Calculated properties

r2SCAN+rVV10 run on Tl2Ag2PaSe4 in C2/m finished: conventional cell volume (Z = 2) = 470.2 Å³
PBE+D3(BJ) run on Al2SeS in R3m finished: conventional cell volume (hexagonal axes) = 275.5 Å³, number of formula units Z = 3, volume per atom = 22.96 Å³
r2SCAN+rVV10 run on K3GaF6 in Fm-3m finished: conventional cell volume = 644.4 Å³, number of formula units Z = 4
r²SCAN run on CoPdSb4 in P2/m finished: conventional cell volume (6 atoms) = 131.9 Å³, volume per atom = 21.99 Å³
r²SCAN run on Pd10Au11Sn3 in P4mm finished: conventional cell volume (24 atoms) = 401.0 Å³
r²SCAN run on Nb2NiSi2 in C2/m finished: conventional cell volume (Z = 4) = 283.6 Å³
GGA-PBE run on Tm5Fe9P7 in Amm2 finished: conventional cell volume (Z = 2) = 596.0 Å³
r²SCAN run on Nb2V3Fe in R-3m finished: conventional cell volume (hexagonal axes, 18 atoms) = 260.6 Å³
PET-OMat-S (machine-learned potential) run on Ba4CoCuO6 in C2/m finished: conventional cell volume (Z = 2) = 436.0 Å³
vdW-DF-cx run on Pt2SSe3 in P2/m finished: conventional cell volume (12 atoms) = 246.7 Å³
HSE run on InAl3As2Sb2 in Cm finished: conventional cell volume = 436.4 Å³, number of formula units Z = 2
LAK run on C in Fd-3m finished: conventional cell volume (8 atoms) = 45.81 Å³